First-principles data

At the PET-OMat-S (machine-learned potential) level, hexagonal intermetallic La3TiBi5 (P63/mcm, hexagonal) shows a unit cell volume (18 atoms) of 544.0 Å³.

At the r2SCAN+U level, orthorhombic CaCr2O4 (calcium chromium oxide) (Cmcm, orthorhombic) shows a unit cell volume (28 atoms) of 288.4 Å³ and a volume per atom of 10.30 Å³.

According to r2SCAN, LiCuO (I41/acd) has a unit cell volume (Z = 16) of 528.0 Å³.

According to r2SCAN, B2 AlCo (Pm-3m, cubic) has a unit cell volume (Z = 1) of 22.50 Å³ and a volume per atom of 11.25 Å³.

According to r2SCAN, tetragonal Sc2Co5NiB2 (scandium cobalt nickel boride) (P4/mbm, tetragonal) has a unit cell volume (Z = 2) of 218.0 Å³.

At the PBE level, trigonal In2GaAlAs4 (indium gallium aluminum arsenide) (P3m1, trigonal) shows a unit cell volume of 212.6 Å³, a number of formula units Z of 1 and a volume per atom of 26.58 Å³.

At the rev-vdW-DF2 level, tetragonal Cu2AgAsTe4 (I-42m, tetragonal) shows a unit cell volume (16 atoms) of 468.0 Å³.

At the PBEsol level, tetragonal BeCa3N2O (P4/mmm, tetragonal) shows a unit cell volume (Z = 1) of 97.72 Å³.

At the PBEsol level, monoclinic Co4LuYCa2Ge4 (C2/m, monoclinic) shows a unit cell volume of 427.5 Å³ and a number of formula units Z of 2.

At the PBEsol+U level, monoclinic SrYbMg4Sb4 (strontium ytterbium magnesium antimonide) (P2/m, monoclinic) shows a unit cell volume of 285.7 Å³ and a number of atoms in the cell of 10.

According to PBE0, orthorhombic Cs2HgSn3S8 (cesium mercury tin sulfide) (P212121, orthorhombic) has a unit cell volume of 1901 Å³, a number of atoms in the cell of 56 and a volume per atom of 33.95 Å³.

At the MACE-MPA-0 (machine-learned potential) level, hexagonal intermetallic Mn3Sn (P63/mmc, hexagonal) shows a unit cell volume of 111.2 Å³ and a number of formula units Z of 2.

At the SOGGA level, AlHf2C MAX phase (P63/mmc, hexagonal) shows a unit cell volume of 129.5 Å³ and a number of formula units Z of 2.

At the r2SCAN level, monoclinic intermetallic PdAg4 (C2/m, monoclinic) shows a unit cell volume of 168.5 Å³ and a number of formula units Z of 2.

According to SCAN, cubic Ga4As3P (P-43m, cubic) has a unit cell volume of 176.3 Å³ and a number of formula units Z of 1.

According to r2SCAN, tetragonal GaAg2BSe4 (I-4, tetragonal) has a unit cell volume of 351.5 Å³ and a number of formula units Z of 2.

According to PBE, rhombohedral CsCdN3O6 (R3, rhombohedral) has a unit cell volume (hexagonal axes, 33 atoms) of 524.4 Å³.

According to PBEsol, monoclinic intermetallic HfTiAu2 (C2/m, monoclinic) (remark: doubtful: it relaxed to a cell whose proportions differ from the given one's by over 8%) has a unit cell volume of 283.9 Å³ and a number of atoms in the cell of 16.

At the r2SCAN level, tetragonal CuSr3O2F4 (P4/mmm, tetragonal) shows a unit cell volume (10 atoms) of 148.3 Å³.

At the LDA level, Pt (Fm-3m) shows a unit cell volume (4 atoms) of 58.89 Å³ and a volume per atom of 14.72 Å³.

At the PET-MAD-S 1.6 (machine-learned potential) level, tetragonal intermetallic La2Ag4MgIn (P4/mmm, tetragonal) shows a unit cell volume of 187.7 Å³ and a number of formula units Z of 1.

According to PBEsol, rhombohedral BiAuRb2Cs3Sb (R3m, rhombohedral) has a unit cell volume (hexagonal axes, Z = 3) of 1022 Å³.

According to r2SCAN, triclinic SnSiGeO6 (P1, triclinic) has a unit cell volume of 129.2 Å³ and a number of formula units Z of 1.

At the vdW-DF-cx level, triclinic Rb4Ge2Sb2OS7Br2 (P1, triclinic) shows a unit cell volume of 515.9 Å³ and a number of formula units Z of 1.

At the PET-OMat-S (machine-learned potential) level, ScHfSn (P4/nmm) shows a unit cell volume of 140.6 Å³ and a number of formula units Z of 2.

According to SCAN+rVV10, tetragonal K2RbCsOI2 (I4mm, tetragonal) has a unit cell volume of 527.2 Å³ and a number of atoms in the cell of 14.

According to vdW-DF3-opt2, tetragonal intermetallic NbW2Ir3 (P4/mmm, tetragonal) has a unit cell volume of 91.31 Å³ and a number of formula units Z of 1.

According to PBE, CO2 (P6222) has a unit cell volume (9 atoms) of 74.37 Å³.

According to PBEsol, triclinic Pb4S7O (P1, triclinic) has a unit cell volume of 289.8 Å³ and a number of atoms in the cell of 12.

According to optB88-vdW, cubic perovskite TiPbO3 has a unit cell volume of 61.56 Å³ and a number of formula units Z of 1.

According to MACE-MPA-0 (machine-learned potential), GaAlO3 (R3c) has a unit cell volume (hexagonal axes) of 279.4 Å³ and a number of atoms in the cell of 30.

According to r2SCAN, orthorhombic CaMg2Te3 (calcium magnesium telluride) (Cmc21, orthorhombic) has a unit cell volume of 884.4 Å³ and a number of atoms in the cell of 24.